Calculated properties

optB88-vdW run on Mo3Co2N in P4132, neutral N vacancy, 24-atom cell finished: N(E) within ~0.4 eV of EF = 1.092 states/eV per atom, near-EF spin polarization = -24.85 %, total magnetic moment per cell = 6.994 μB, largest on-site spin moment = 1.047 μB
DFT-r2SCAN run on cubic Cs₂VBr₆ in Fm-3m, No. 225, substitutional Te impurity at the Br site, 1 out of 24 (remark: doubtful: the cells may differ in a second way, such as a distortion that only some of them made, so their differences needn't come from the stated change) finished: N(E) within ~0.4 eV of EF = 0.279 states/eV per atom, near-EF spin polarization = 81.24 %, largest on-site spin moment = 1.535 μB
DFT-r2SCAN run on 1T-NbS₂, substitutional Si impurity at the S site, 1 out of 18 finished: N(E) within ~0.4 eV of EF = 0.487 states/eV per atom
DFT-r2SCAN run on Hf3Ta2NbN6 in P3m1 finished: N(E) within ~0.4 eV of EF = 0.277 states/eV per atom